1. R3c BaB2O4(11-20) on Fm-3m PbSe(111): r2SCAN+rVV10 with HSE06 band edges band offset VBM(BaB2O4) − VBM(PbSe) -3.45 eV
2. tetragonal KN3(112)/cubic Ge(100) stack, coincidence cell 2: r2SCAN+rVV10 with HSE06 band edges band offset VBM(KN3) − VBM(Ge) -3.39 eV, band offset CBM(KN3) − CBM(Ge) 1.46 eV
3. Pnma LaYO3(001) on F-43m HfPdSn(110): r2SCAN+rVV10 with HSE06 band edges band offset VBM(LaYO3) − VBM(HfPdSn) -3.84 eV, band offset CBM(LaYO3) − CBM(HfPdSn) 1.94 eV
4. tetragonal AlGaAs2(100) [zincblende (110)]/cubic SiGe(110) stack: r2SCAN+rVV10 with HSE06 band edges (remark: not checked against measurements) band offset VBM(AlGaAs2) − VBM(SiGe) -0.66 eV, band offset CBM(AlGaAs2) − CBM(SiGe) 0.08 eV
5. tetragonal AgAlS2(103)/tetragonal CuAlSe2(103) stack, coincidence cell 2: r2SCAN+rVV10 (remark: not checked against measurements) band offset VBM(AgAlS2) − VBM(CuAlSe2) -1.18 eV, band offset CBM(AgAlS2) − CBM(CuAlSe2) -0.18 eV
6. cubic Li2S(110)/cubic CdTe(110) stack: r2SCAN+rVV10 with HSE06 band edges band offset VBM(Li2S) − VBM(CdTe) -1.19 eV, band offset CBM(Li2S) − CBM(CdTe) 1.84 eV
7. orthorhombic RbO(001)/monoclinic MnPS3(001) stack: r2SCAN+rVV10 with HSE06 band edges band offset VBM(RbO) − VBM(MnPS3) 1.61 eV, band offset CBM(RbO) − CBM(MnPS3) 2.12 eV
8. cubic ZrO2(110)/tetragonal BaTiO3(110) stack: r2SCAN+rVV10 with HSE06 band edges band offset VBM(ZrO2) − VBM(BaTiO3) -0.145 eV, band offset CBM(ZrO2) − CBM(BaTiO3) 1.57 eV
9. Fm-3m NaF(100) on R-3m RbLaSe2(0001), fit 2: r2SCAN+rVV10 with HSE06 band edges band offset VBM(NaF) − VBM(RbLaSe2) -5.71 eV, band offset CBM(NaF) − CBM(RbLaSe2) 0.254 eV
10. P4/nmm BiOCl(001) on P4/nmm BiOI(001): r2SCAN+rVV10 with HSE06 band edges band offset VBM(BiOCl) − VBM(BiOI) -1.02 eV, band offset CBM(BiOCl) − CBM(BiOI) 0.327 eV
11. P63mc GaN(10-10) on Fm-3m CdO(100): r2SCAN+rVV10 with HSE06 band edges band offset VBM(GaN) − VBM(CdO) 1.14 eV, band offset CBM(GaN) − CBM(CdO) 3.46 eV
12. cubic SrS(100)/cubic ZrO2(111) stack: r2SCAN+rVV10 with HSE06 band edges band offset VBM(SrS) − VBM(ZrO2) 1.69 eV, band offset CBM(SrS) − CBM(ZrO2) 0.109 eV
13. cubic AlAs(110)/tetragonal AlInP2(100) [zincblende (110)] stack, coincidence cell 2: r2SCAN+rVV10 with HSE06 band edges (remark: not checked against measurements) band offset VBM(AlAs) − VBM(AlInP2) 0.14 eV, band offset CBM(AlAs) − CBM(AlInP2) -0.07 eV
14. Fd-3m La2Hf2O7(110) on Pbcn Rh2O3(010): r2SCAN+rVV10 with HSE06 band edges band offset VBM(La2Hf2O7) − VBM(Rh2O3) -0.31 eV, band offset CBM(La2Hf2O7) − CBM(Rh2O3) 3.03 eV
15. cubic ZnS(100)/cubic MnSe(100) stack: r2SCAN+rVV10 with HSE06 band edges band offset VBM(ZnS) − VBM(MnSe) -1.12 eV, band offset CBM(ZnS) − CBM(MnSe) 0.0889 eV
16. TiO2(100) [P4_2/mnm]/orthorhombic AlTaO4(010) stack: r2SCAN+rVV10 with HSE06 band edges band offset VBM(TiO2) − VBM(AlTaO4) 0.0985 eV, band offset CBM(TiO2) − CBM(AlTaO4) -1.51 eV
17. cubic PbSe(100)/cubic InP(100) stack, coincidence cell 2: r2SCAN+rVV10 with HSE06 band edges band offset VBM(PbSe) − VBM(InP) 0.540 eV, band offset CBM(PbSe) − CBM(InP) -0.531 eV
18. chalcopyrite CuAlTe2(110)/cubic Ca3BiN(110) stack: r2SCAN+rVV10 with HSE06 band edges band offset VBM(CuAlTe2) − VBM(Ca3BiN) -1.37 eV, band offset CBM(CuAlTe2) − CBM(Ca3BiN) 0.0280 eV
19. P42/mnm MgF2(101) on Pnma Sr2Ge(100): r2SCAN+rVV10 with HSE06 band edges band offset VBM(MgF2) − VBM(Sr2Ge) -8.05 eV, band offset CBM(MgF2) − CBM(Sr2Ge) 0.80 eV
20. tetragonal InGaP2(112) [zincblende (110)]/cubic Rb2Se(110) stack: r2SCAN+rVV10 with HSE06 band edges band offset VBM(InGaP2) − VBM(Rb2Se) 0.89 eV, band offset CBM(InGaP2) − CBM(Rb2Se) 0.04 eV
21. orthorhombic Sr2Ta2O7(010)/cubic SrTiO3(110) stack: r2SCAN+rVV10 with HSE06 band edges band offset VBM(Sr2Ta2O7) − VBM(SrTiO3) -0.747 eV, band offset CBM(Sr2Ta2O7) − CBM(SrTiO3) 0.275 eV
22. orthorhombic CaBr2(110)/orthorhombic GeF2(011) stack: r2SCAN+rVV10 with HSE06 band edges band offset VBM(CaBr2) − VBM(GeF2) -0.237 eV, band offset CBM(CaBr2) − CBM(GeF2) 0.506 eV
23. tetragonal PtS(100)/trigonal MgI2(0001) stack: r2SCAN+rVV10 with HSE06 band edges band offset VBM(PtS) − VBM(MgI2) 2.27 eV, band offset CBM(PtS) − CBM(MgI2) -0.298 eV
24. α-GaGeTe(0001)/monoclinic Ba3As14(011) stack: r2SCAN+rVV10 with HSE06 band edges band offset VBM(GaGeTe) − VBM(Ba3As14) 0.41 eV, band offset CBM(GaGeTe) − CBM(Ba3As14) -0.55 eV
25. cubic Si(111)/rhombohedral RbTmO2(10-14) stack: r2SCAN+rVV10 with HSE06 band edges (remark: 4f levels left out) band offset VBM(Si) − VBM(RbTmO2) 2.29 eV, band offset CBM(Si) − CBM(RbTmO2) -1.71 eV
26. I4/m Ba2CaWO6(101) on Pn-3m Cu2O(111): r2SCAN+rVV10 with HSE06 band edges band offset VBM(Ba2CaWO6) − VBM(Cu2O) -1.11 eV, band offset CBM(Ba2CaWO6) − CBM(Cu2O) 1.18 eV
27. trigonal ZrS2(0001)/tetragonal PtS(110) stack: r2SCAN+rVV10 with HSE06 band edges band offset VBM(ZrS2) − VBM(PtS) -1.04 eV, band offset CBM(ZrS2) − CBM(PtS) -0.94 eV
28. monoclinic Bi2In4S9(001)/orthorhombic Sr3P4(010) stack: r2SCAN+rVV10 with HSE06 band edges band offset VBM(Bi2In4S9) − VBM(Sr3P4) -1.35 eV
29. trigonal CdAs2O6(10-12)/Ruddlesden-Popper Ba2ZrS4(001) stack: r2SCAN+rVV10 with HSE06 band edges band offset VBM(CdAs2O6) − VBM(Ba2ZrS4) -1.93 eV, band offset CBM(CdAs2O6) − CBM(Ba2ZrS4) 0.93 eV
30. γ-AgI(100)/chalcopyrite AgInTe2(001) stack, coincidence cell 2: HSE06 (remark: not checked against measurements) band offset VBM(AgI) − VBM(AgInTe2) -0.37 eV, band offset CBM(AgI) − CBM(AgInTe2) 1.10 eV
31. tetragonal CuBSe2(110)/rhombohedral Ba3W2O9(01-12) stack: r2SCAN+rVV10 with HSE06 band edges band offset VBM(CuBSe2) − VBM(Ba3W2O9) 3.71 eV, band offset CBM(CuBSe2) − CBM(Ba3W2O9) 1.13 eV
32. monoclinic Al2O3(100)/cubic Si(110) stack: r2SCAN+rVV10 with HSE06 band edges band offset VBM(Al2O3) − VBM(Si) -2.28 eV, band offset CBM(Al2O3) − CBM(Si) 3.24 eV; vs measured: the interface of Si with Al2O3: valence band offset = 3.03 eV (Si's edge is the higher, film, on H-terminated p-Si(100), XPS); the interface of Si with Al2O3 (amorphous): conduction band offset = 2.2 eV (Al2O3's edge is the higher, film)